First-principles data

Crystal  Symmetry  Method  Remark  Result
SrCo2Ga5  Immm, No. 71  HSE12s  -  unit cell volume 277.6 Å³; number of formula units Z 2
Y2IrCu3Ga4  P-4m2, No. 115  DFT-r2SCAN  -  unit cell volume (10 atoms) 169.3 Å³; volume per atom 16.93 Å³
Au2In2Sn  P63/mmc  DFT-r2SCAN  -  unit cell volume 234.0 Å³; number of formula units Z 2; volume per atom 23.40 Å³
Pd8AgGa2  C2/m, No. 12  DFT-r2SCAN  -  unit cell volume (22 atoms) 333.5 Å³; volume per atom 15.16 Å³
WMo3Se8  P-6m2, No. 187  rev-vdW-DF2  -  unit cell volume 246.3 Å³; number of formula units Z 1
Zr3TiTa4Ge4  Amm2  DFT-r2SCAN  -  unit cell volume 439.0 Å³; number of formula units Z 2; volume per atom 18.29 Å³
C42H24N16S2  P-1, No. 2  rVV10  -  unit cell volume 934.8 Å³; number of formula units Z 1; volume per atom 11.13 Å³
Fe3Co4Pd3  P3m1  MACE-MPA-0 (machine-learned potential)  -  unit cell volume (Z = 1) 128.8 Å³
MnCu3Al4  P4/mmm, No. 123  SevenNet-l3i5 (machine-learned potential)  -  unit cell volume (8 atoms) 106.5 Å³; volume per atom 13.31 Å³
Cs6Ta3Ni3Cu2Zn2As10  P-4m2  DFT-r2SCAN  -  unit cell volume 708.5 Å³; number of formula units Z 1; volume per atom 27.25 Å³
hexagonal sodium antimonide  -  DFT (LDA)  -  unit cell volume (Z = 2) 219.1 Å³
ordered Zr0.5Ti1.5CoNiGe2  Pm, No. 6  DFT-r2SCAN  -  unit cell volume (12 atoms) 169.3 Å³; volume per atom 14.11 Å³
SiGe  P63/mmc  DFT-r2SCAN  -  unit cell volume 71.48 Å³; number of formula units Z 2
tetragonal perovskite lead titanate  -  SevenNet-0 (machine-learned potential)  doubtful: it relaxed to a cell whose proportions differ from the given one's by over 8%  unit cell volume (5 atoms) 71.31 Å³
Mn2Ir  Pnma, No. 62  DFT-r2SCAN  -  unit cell volume (12 atoms) 169.4 Å³
ordered Be2Zn3Se0.5S1.5Te3  Pm, No. 6  PET-MAD-S 1.6 (machine-learned potential)  -  unit cell volume (20 atoms) 457.6 Å³